Calculated properties

- GdLi₄SbO₆ (C2, monoclinic): HSE06 hybrid DFT calculated bandgap energy 4.90 eV
- LaAu2ZnGe2 (P-3m1): GGA-PBEsol calculated bandgap energy 0.00 eV
- CaIrAs (I41md): r2SCAN meta-GGA calculated bandgap energy 0.00 eV
- CoBi₈Si₇O₂₈ (P1, triclinic): HSE06 hybrid DFT calculated bandgap energy 1.70 eV
- IrNiSi4 (P4/mmm): GGA-PBEsol calculated bandgap energy 0.00 eV
- V₃HfP₂ (I4mm, tetragonal), -0.75% isotropic strain within the (110) plane: GGA-PBEsol calculated bandgap energy 0.00 eV
- ordered Sr₁.₅Ca₀.₅PaN₃ (C2/m, monoclinic): r2SCAN meta-GGA calculated bandgap energy 1.25 eV
- F (R3̄m, rhombohedral), under an applied pressure of 3 GPa: r2SCAN meta-GGA calculated bandgap energy 2.97 eV
- Rb2Co(SO4)2·6H2O (P21/c): r²SCAN+U calculated bandgap energy 4.04 eV
- InBS₃ (R3̄c, rhombohedral): HSE06 with spin-orbit coupling calculated bandgap energy 1.50 eV
- ordered Hf₀.₅Zr₀.₅CuSn₀.₅Si₀.₅P (Pmm2, orthorhombic), 1/1 SL: GGA-PBEsol calculated bandgap energy 0.00 eV
- CaAsP (Pm, monoclinic): HSE06 hybrid DFT calculated bandgap energy 0.07 eV
- C₂H₆Br₂S (P2₁/c, monoclinic): HSE06 hybrid DFT calculated bandgap energy 3.52 eV
- spinel Sn3N4 (Fd-3m): HSE06 hybrid DFT calculated bandgap energy 1.64 eV; vs measured: band gap = 1.55 eV (γ, spinel)
- InIrGe (P4/nmm, tetragonal): HSE06 hybrid DFT calculated bandgap energy 0.00 eV
- HgAgRbTe₂ (Pnma, orthorhombic): HSE06+D3 calculated bandgap energy 0.70 eV
- CuLi₄PBrCl (Imm2, orthorhombic): HSE06 hybrid DFT calculated bandgap energy 2.05 eV
- PaEr₃Tl₃S₈ (R3̄m, rhombohedral): HSE06 hybrid DFT (remark: 4f levels left out) calculated bandgap energy 1.81 eV
- PtIr₃Sc₄ (R3̄m, rhombohedral): r2SCAN meta-GGA calculated bandgap energy 0.00 eV
- Al₂SrBa₂AsP₃ (Cm, monoclinic): HSE06 hybrid DFT calculated bandgap energy 0.84 eV
- SrTeO4 (Pbcn), (100) surface, 8.4 Å film: HISS calculated bandgap energy 4.05 eV
- Al₃RhRu₂ (P4/mmm, tetragonal): r2SCAN meta-GGA calculated bandgap energy 0.00 eV
- Th₃Sb₄ (I4̄3d, cubic): HSE06 hybrid DFT calculated bandgap energy 0.24 eV
- Zr₅N₆ (C2/m, monoclinic): HSE06 hybrid DFT calculated bandgap energy 0.00 eV